DFT results

According to MACE-MPA-0 (machine-learned potential), PbCaTiSnO₆ (F4̄3m, No. 216) has a cell volume V of 516.8 Å³ and a number of atoms in the cell of 40.
At the r2SCAN level, V2IrN (P-6m2) shows a cell volume V of 45.00 Å³, a number of atoms in the cell of 4 and a volume per atom of 11.25 Å³.
According to PET-MAD-S 1.6 (machine-learned potential), CuHg₂AlTe₄ (I4̄, No. 82) has a cell volume V (Z = 2) of 499.0 Å³.
At the r2SCAN+U level, K3Cu2ZnF9 (C2) shows a cell volume V of 396.9 Å³ and a number of formula units Z of 2.
At the PET-OMAD-S (machine-learned potential) level, InGaS₃ (R3c, No. 161) shows a cell volume V (hexagonal axes, 30 atoms) of 597.3 Å³.
At the MACE-MPA-0 (a learned potential that was trained on PBE), at its own relaxed structure and not DFT's level, monoclinic GeP shows a cell volume V (24 atoms) of 544.1 Å³.
According to r2SCAN, BeI₂ (Pna2₁, No. 33) has a cell volume V of 3204 Å³ and a number of formula units Z of 16.
At the r2SCAN+D3(BJ) level, Pt₈Te₇Se (R3m, No. 160) shows a cell volume V (hexagonal axes) of 1076 Å³ and a number of atoms in the cell of 48.
At the PBEsol level, Ta₃W₆Nb₂Mo (Immm, No. 71) shows a cell volume V of 391.1 Å³ and a number of formula units Z of 2.
At the PBE level, Nb₄SiSb₂ (I4/mcm, No. 140) shows a cell volume V (28 atoms) of 539.8 Å³.
At the PBE level, D022 TaPd₃ (I4/mmm, No. 139) shows a cell volume V of 124.3 Å³ and a number of formula units Z of 2.
At the r2SCAN level, CaIr₄ZnB₄ (F222, No. 22) shows a cell volume V of 564.8 Å³ and a number of atoms in the cell of 40.
According to PBEsol, CrMoCN (P3m1, No. 156) has a cell volume V of 36.19 Å³ and a number of atoms in the cell of 4.
At the SevenNet-l3i5 (machine-learned potential) level, Li₂BiNbO₆ (P4/m, No. 83) shows a cell volume V (Z = 1) of 126.2 Å³.
According to r2SCAN, ThVN₃ (R3c, No. 161) has a cell volume V (hexagonal axes) of 357.0 Å³ and a number of atoms in the cell of 30.
According to PBEsol, Ta3NbC4 (C2/m) has a cell volume V of 175.2 Å³ and a number of atoms in the cell of 16.
At the PBEsol level, KRbGa₂Te₄ (I422, No. 97) shows a cell volume V (16 atoms) of 512.0 Å³ and a volume per atom of 32.00 Å³.
According to HSE06, Ga₅PN₃Sb (Imm2, No. 44) has a cell volume V of 315.2 Å³ and a number of formula units Z of 2.
According to SevenNet-l3i5 (machine-learned potential), KB₂BiO₆ (R3̄, No. 148) has a cell volume V (hexagonal axes, 30 atoms) of 426.0 Å³.
According to AM05, SnSiO₄ (I4₁/a, No. 88) has a cell volume V (24 atoms) of 238.0 Å³.
At the r2SCAN level, Sc5As2 (C2/c) shows a cell volume V of 599.2 Å³, a number of formula units Z of 4 and a volume per atom of 21.40 Å³.
At the r2SCAN level, Ba₂AgGaO₄ (P4/mmm, No. 123) shows a cell volume V (8 atoms) of 131.7 Å³.
According to r2SCAN, Mn3P (Cmcm) (remark: not the ground state) has a cell volume V of 207.5 Å³ and a number of atoms in the cell of 16.
At the PET-OMat-S (machine-learned potential) level, Ti₂Mn₂Co₂AlGe (P4̄m2, No. 115) shows a cell volume V of 98.96 Å³ and a number of formula units Z of 1.